First-principles data

C21H13BF2N2S [P-1, No. 2]
functional: r2SCAN+rVV10
NN C–H separation: 1.08 Å
NN C–N separation: 1.34 Å
NN B–F separation: 1.39 Å
nearest-neighbour C–C distance: 1.39 Å
NN C–S separation: 1.72 Å

Rh2TaAl [P4/mmm, No. 123]
functional: r²SCAN
NN Rh–Al separation: 2.57 Å
NN Rh–Ta separation: 2.79 Å

BaCu5AuP2 [P4/mmm, No. 123]
functional: r²SCAN
NN Cu–P separation: 2.28 Å
NN Cu–Au separation: 2.63 Å
NN Ba–P separation: 3.46 Å

Sr2USe4 [Pbam]
functional: r2SCAN+rVV10
NN U–Se separation: 2.78 Å
NN Sr–Se separation: 3.08 Å

Ba2NF [Fd-3m]
functional: r²SCAN
NN Ba–N separation: 2.76 Å
NN Ba–F separation: 2.92 Å

Co3IrSe8 [C2/m]
functional: r2SCAN+rVV10
NN Co–Se separation: 2.36 Å
NN Ir–Se separation: 2.45 Å

Ba4SrAg [C2/c, No. 15]
functional: r²SCAN
NN Ba–Ag separation: 3.36 Å
NN Ba–Sr separation: 4.14 Å

Sr2PdAgN [P4/mmm, No. 123]
functional: r²SCAN
NN Pd–N separation: 2.00 Å
NN Sr–N separation: 2.65 Å
NN Sr–Ag separation: 3.32 Å

NiAl3 [Cmcm]
functional: r²SCAN
NN Ni–Al separation: 2.44 Å

Ba3Cu3Ga8 [Immm, No. 71]
functional: r²SCAN
NN Cu–Ga separation: 2.45 Å
NN Ba–Cu separation: 3.32 Å
nearest-neighbour Ba–Ba distance: 3.63 Å

Y6As2Te3S [C2/m, No. 12]
functional: r2SCAN+rVV10
NN Y–S separation: 2.76 Å
NN Y–As separation: 2.84 Å
NN Y–Te separation: 3.09 Å

AgAu3Ga2 [C2/c, No. 15]
functional: r²SCAN
NN Au–Ga separation: 2.57 Å
NN Ag–Au separation: 2.89 Å

Ca12MgCu6 [Im-3, No. 204]
functional: r²SCAN
nearest-neighbour Cu–Cu distance: 2.37 Å
NN Ca–Cu separation: 2.92 Å
NN Ca–Mg separation: 3.71 Å

C26H19N3O6 [C2, No. 5]
functional: r2SCAN+rVV10
NN H–O separation: 1.05 Å
NN C–H separation: 1.08 Å
NN C–O separation: 1.21 Å
NN C–N separation: 1.34 Å
nearest-neighbour C–C distance: 1.38 Å

YGeBi [Cmcm, No. 63]
functional: r2SCAN+rVV10
nearest-neighbour Ge–Ge distance: 2.63 Å
nearest-neighbour Bi–Bi distance: 3.04 Å
NN Y–Ge separation: 3.13 Å

Ag2InGa6 [C2/m, No. 12]
functional: r²SCAN
nearest-neighbour Ga–Ga distance: 2.57 Å
NN Ag–Ga separation: 2.66 Å
NN In–Ga separation: 2.93 Å